Crystal, Space group, Case, Method, Result
MgHgSe2, "P4/mmm, no. 123", -, LDA, density of electronic states g(E) within roughly 0.4 eV on either side of the Fermi level 0.232 states/eV per atom; frequency of the highest optical mode at Γ in the computed cell 188.3 1/cm
Ti3VC2P2, P3m1, "neutral C vacancy (next to 6 Ti), 32-atom cell", SCAN+rVV10, density of electronic states g(E) within roughly 0.4 eV on either side of the Fermi level 0.441 states/eV per atom
Sc4BiAs2, "P21/m, no. 11", -, HSE03, density of electronic states g(E) within roughly 0.4 eV on either side of the Fermi level 0.481 states/eV per atom
La2RuNi3, "R-3m, no. 166", "zirconium atom occupying a lanthanum lattice site, 1 of 8 replaced", HSE06, density of electronic states g(E) within roughly 0.4 eV on either side of the Fermi level 0.528 states/eV per atom
La3Pd, "Cmcm, no. 63", "neutral antisite palladium on the lanthanum sublattice (15-fold site), 24 atoms per supercell", r2SCAN+SOC, density of electronic states g(E) within roughly 0.4 eV on either side of the Fermi level 1.251 states/eV per atom
Mg5Sc3, Cmmm, "Zr substituting for Sc (14-fold site), 1 in 12", TPSS, density of electronic states g(E) within roughly 0.4 eV on either side of the Fermi level 0.857 states/eV per atom
Ti2Nb2CN3, "P4mm, no. 99", "sulfur atom occupying a nitrogen lattice site (site 3 of 3), 1 of 12 replaced", HSE06, density of electronic states g(E) within roughly 0.4 eV on either side of the Fermi level 0.294 states/eV per atom